- GaSb0.111As0.889 (space group F-43m), random alloy: r2SCAN+rVV10 mean first-shell distance R for Ga–Sb pairs 2.59 angstrom, mean first-shell distance R for Ga–As pairs 2.45 angstrom
- CrₓNi₁₋ₓB (x = 0.25) (space group Cmcm, no. 63), random substitutional alloy: r²SCAN mean first-shell distance R for Cr–B pairs 2.15 angstrom, mean first-shell distance R for Ni–B pairs 2.16 angstrom
- MoS0.233Te1.767 (space group P63/mmc), random alloy: r2SCAN+rVV10 mean first-shell distance R for Mo–S pairs 2.42 angstrom, mean first-shell distance R for Mo–Te pairs 2.72 angstrom
- ScₓZr₁₋ₓNi₂Sn (x = 0.75) (space group Fm-3m, no. 225), random substitutional alloy: r²SCAN mean first-shell distance R for Sc–Ni pairs 2.71 angstrom, mean first-shell distance R for Zr–Ni pairs 2.67 angstrom
- Zr5Pt1.5Sb1.5 (space group P63/mcm), random alloy: r²SCAN mean first-shell distance R for Zr–Pt pairs 2.93 angstrom, mean first-shell distance R for Zr–Sb pairs 2.99 angstrom, average Pt–Pt nearest-neighbor distance 3.15 angstrom, mean first-shell distance R for Pt–Sb pairs 3.46 angstrom, average Sb–Sb nearest-neighbor distance 3.44 angstrom
- La1.5Gd0.5O3 (space group Ia-3), random alloy: r²SCAN mean first-shell distance R for La–O pairs 2.44 angstrom, mean first-shell distance R for Gd–O pairs 2.35 angstrom
- CoₓRh₁₋ₓGa (x = 0.733) (space group Pm-3m, no. 221), random substitutional alloy: r²SCAN mean first-shell distance R for Co–Ga pairs 2.50 angstrom, mean first-shell distance R for Rh–Ga pairs 2.55 angstrom
- Bi₂Te₂Se₀.₄S₀.₆ (space group R-3m, no. 166), random substitutional alloy: r2SCAN+rVV10 mean first-shell distance R for Bi–Se pairs 3.07 angstrom, mean first-shell distance R for Bi–S pairs 3.02 angstrom
- NbₓCr₁₋ₓSi₂ (x = 0.222) (space group P6₂22, no. 180), random substitutional alloy: r²SCAN mean first-shell distance R for Nb–Si pairs 2.59 angstrom, mean first-shell distance R for Cr–Si pairs 2.54 angstrom
- Cu0.125Ag0.875AlSe2 (space group I-42d), random alloy: r²SCAN mean first-shell distance R for Cu–Se pairs 2.47 angstrom, mean first-shell distance R for Ag–Se pairs 2.65 angstrom
- MgₓZn₁₋ₓSiN₂ (x = 0.25) (space group Pna2₁, no. 33), random substitutional alloy: r²SCAN mean first-shell distance R for Mg–N pairs 2.07 angstrom, mean first-shell distance R for Zn–N pairs 2.05 angstrom
- Gd₂Ti₀.₅Sn₁.₅O₇ (space group Fd-3m, no. 227), random substitutional alloy: r²SCAN mean first-shell distance R for Ti–O pairs 1.97 angstrom, mean first-shell distance R for Sn–O pairs 2.05 angstrom
- GdAl0.75Sc0.25O3 (space group Pnma), random alloy: r²SCAN mean first-shell distance R for Al–O pairs 1.93 angstrom, mean first-shell distance R for Sc–O pairs 2.05 angstrom
- GaTe₁₋ₓSeₓ (x = 0.75) (space group P6₃/mmc, no. 194), random substitutional alloy: r2SCAN+rVV10 mean first-shell distance R for Ga–Te pairs 2.63 angstrom, mean first-shell distance R for Ga–Se pairs 2.47 angstrom
- HfₓTi₁₋ₓO₂ (x = 0.75) (space group P2₁/c, no. 14), random substitutional alloy: r²SCAN mean first-shell distance R for Hf–O pairs 2.14 angstrom, mean first-shell distance R for Ti–O pairs 2.08 angstrom
- CuAl(Te₁₋ₓSeₓ)₂ (x = 0.104) (space group I-42d, no. 122), random substitutional alloy: r2SCAN+rVV10 mean first-shell distance R for Cu–Te pairs 2.57 angstrom, mean first-shell distance R for Cu–Se pairs 2.44 angstrom, mean first-shell distance R for Al–Te pairs 2.63 angstrom, mean first-shell distance R for Al–Se pairs 2.44 angstrom
- BiSbS₃ (space group Pnma, no. 62), random substitutional alloy: r2SCAN+rVV10 mean first-shell distance R for Bi–S pairs 2.76 angstrom, mean first-shell distance R for Sb–S pairs 2.65 angstrom
- LaAuGe₁₋ₓSnₓ (x = 0.5) (space group P6₃mc, no. 186), random substitutional alloy: r²SCAN mean first-shell distance R for Au–Ge pairs 2.64 angstrom, mean first-shell distance R for Au–Sn pairs 2.76 angstrom
- TiₓV₁₋ₓAl₃ (x = 0.75) (space group I4/mmm, no. 139), random substitutional alloy: r²SCAN mean first-shell distance R for Ti–Al pairs 2.80 angstrom, mean first-shell distance R for V–Al pairs 2.78 angstrom
- Y0.75Ca0.25TiO3 (space group Pnma), random alloy: r2SCAN+U mean first-shell distance R for Y–O pairs 2.43 angstrom, mean first-shell distance R for Ca–O pairs 2.50 angstrom